Q: What does DFT (r2SCAN) give for Zr3PtGa3 (space group C2/m)?
A: The ħω_p (intraband, unscreened) is 2.74 eV, the minimum unscreened ħω_p over polarizations is 2.26 eV, the lowest plasmon energy is 15.77 eV, the solar absorptance at zero transmittance is 46 %, the VLT (10 nm film) is 28 % and the hyperbolic spectral bandwidth Δ(ħω) is 0.00 eV.

Q: What does DFT (r2SCAN) give for Al2 Ge2 In1 Rh1 Sc3 (space group Amm2, orthorhombic)?
A: The ħω_p (intraband, unscreened) is 2.68 eV, the minimum unscreened ħω_p over polarizations is 2.63 eV, the lowest plasmon energy is 15.34 eV, the solar absorptance at zero transmittance is 51 %, the VLT (10 nm film) is 22 % and the hyperbolic spectral bandwidth Δ(ħω) is 0.00 eV.

Task: estimate the DFT (r2SCAN) result for As3 P1 S4 Y8 (space group R-3m, rhombohedral).
Answer: ħω_p (intraband, unscreened) 4.63 eV, minimum unscreened ħω_p over polarizations 4.56 eV, lowest plasmon energy 1.77 eV, spectral width of the transmission window above the plasmon 0.28 eV, solar absorptance at zero transmittance 48 % and VLT (10 nm film) 77 %

Task: estimate the DFT (r2SCAN) result for Zr6SnN (space group R-3).
Answer: ħω_p (intraband, unscreened) 2.29 eV, minimum unscreened ħω_p over polarizations 2.24 eV, lowest plasmon energy 15.61 eV, solar absorptance at zero transmittance 45 %, VLT (10 nm film) 22 % and hyperbolic spectral bandwidth Δ(ħω) 0.00 eV

Task: estimate the DFT (r2SCAN) result for Cu2 Ga9 Mg3 (space group Immm, orthorhombic).
Answer: ħω_p (intraband, unscreened) 6.06 eV, minimum unscreened ħω_p over polarizations 5.26 eV, lowest plasmon energy 14.18 eV, plasmonic quality factor −ε1/ε2 at 633 nm 0.43, solar absorptance at zero transmittance 27 % and VLT (10 nm film) 11 %

Task: estimate the DFT (r2SCAN) result for Ga2 Pd3 Sr2 (space group C2/m, monoclinic).
Answer: ħω_p (intraband, unscreened) 4.20 eV, minimum unscreened ħω_p over polarizations 2.53 eV, lowest plasmon energy 10.64 eV, plasmonic quality factor −ε1/ε2 at 633 nm 0.49, solar absorptance at zero transmittance 42 % and VLT (10 nm film) 43 %

Q: What does DFT (r2SCAN) give for Ge1 Rh2 Sr2 (space group C2/c, monoclinic)?
A: The ħω_p (intraband, unscreened) is 2.55 eV, the minimum unscreened ħω_p over polarizations is 1.73 eV, the lowest plasmon energy is 10.69 eV, the solar absorptance at zero transmittance is 48 %, the VLT (10 nm film) is 29 % and the hyperbolic spectral bandwidth Δ(ħω) is 0.00 eV.

Q: What does DFT (r2SCAN) give for Ca6Ag5Au (space group Cmmm)?
A: The ħω_p (intraband, unscreened) is 5.90 eV, the minimum unscreened ħω_p over polarizations is 5.85 eV, the lowest plasmon energy is 10.25 eV, the plasmonic quality factor −ε1/ε2 at 633 nm is 0.89, the solar absorptance at zero transmittance is 29 % and the VLT (10 nm film) is 50 %.

Task: estimate the DFT (r2SCAN) result for Al5 Ca1 Mg7 (space group Imm2, orthorhombic).
Answer: ħω_p (intraband, unscreened) 5.10 eV, minimum unscreened ħω_p over polarizations 4.32 eV, lowest plasmon energy 12.42 eV, plasmonic quality factor −ε1/ε2 at 633 nm 1.2, solar absorptance at zero transmittance 19 % and VLT (10 nm film) 17 %

Task: estimate the DFT (r2SCAN) result for Co1 Ir1 Mn1 Sn1 (space group F-43m, cubic).
Answer: ħω_p (intraband, unscreened) 4.90 eV, lowest plasmon energy 14.29 eV, solar absorptance at zero transmittance 52 %, VLT (10 nm film) 27 % and absorptive part ε2 of the interband dielectric function averaged from 800 to 2500 nm 10

Q: What does DFT (r2SCAN) give for Al7 Ga4 Sr3 (space group C2/m, monoclinic)?
A: The ħω_p (intraband, unscreened) is 3.81 eV, the minimum unscreened ħω_p over polarizations is 3.21 eV, the lowest plasmon energy is 13.16 eV, the plasmonic quality factor −ε1/ε2 at 633 nm is 0.06, the solar absorptance at zero transmittance is 34 % and the VLT (10 nm film) is 15 %.

Q: What does DFT (r2SCAN) give for MnNiIr6 (space group P4/mmm)?
A: The ħω_p (intraband, unscreened) is 6.13 eV, the minimum unscreened ħω_p over polarizations is 5.98 eV, the plasmonic quality factor −ε1/ε2 at 633 nm is 0.27, the solar absorptance at zero transmittance is 25 %, the VLT (10 nm film) is 8 % and the hyperbolic spectral bandwidth Δ(ħω) is 0.00 eV.